Simulation summary

barium chloride (BaCl<sub>2</sub>) in P4/nmm by DFT-r2SCAN → M<sub>tot</sub> 0.00 μB per formula unit
Na2PbRhF8 in P2/m by DFT-r2SCAN → M<sub>tot</sub> 1.00 μB per formula unit
Rh<sub>3</sub>Co<sub>4</sub>Ru in Cm by DFT-HSE06 (remark: another spin order may be lower) → M<sub>tot</sub> 12.48 μB per formula unit
V2O5 in P1 by DFT-r2SCAN → M<sub>tot</sub> 0.00 μB per formula unit
Mn2CoPb in F-43m by rSCAN (remark: another spin order may be lower) → M<sub>tot</sub> 9.0 μB per formula unit
CsCl-type YRh by PBE0 → M<sub>tot</sub> 0.00 μB per formula unit
ScCo<sub>3</sub>B in Pm-3m by DFT-r2SCAN → M<sub>tot</sub> 0.33 μB per formula unit
Cr5Se8 in P-3m1 by DFT-r2SCAN → M<sub>tot</sub> 8.12 μB per formula unit
MnTeCl<sub>6</sub> in Pnn2 by r²SCAN+rVV10 → M<sub>tot</sub> 0.00 μB per formula unit
CaMn<sub>2</sub>Ta<sub>2</sub>O<sub>9</sub> in Cmc2<sub>1</sub> by PBE+U (remark: another spin order may be lower) → M<sub>tot</sub> 7.99 μB per formula unit
RbBiFe2O5 in P2/c by r²SCAN+rVV10 → M<sub>tot</sub> 0.00 μB per formula unit
Sn2Nb2O7 in C2/m by r²SCANh → M<sub>tot</sub> 0.00 μB per formula unit
KRbU2O6 in Fm-3m by DFT (LDA) (remark: other calculations of this phase find no net moment) → M<sub>tot</sub> 2.0 μB per formula unit
cubic perovskite CaCoH<sub>3</sub> by DFT-PBE → M<sub>tot</sub> 0.00 μB per formula unit
Zr4PbB2N2 in P-6m2 by DFT-PBEsol → M<sub>tot</sub> 0.00 μB per formula unit
Ba<sub>2</sub>LaAuO<sub>6</sub> in R-3 by DFT-r2SCAN → M<sub>tot</sub> 0.00 μB per formula unit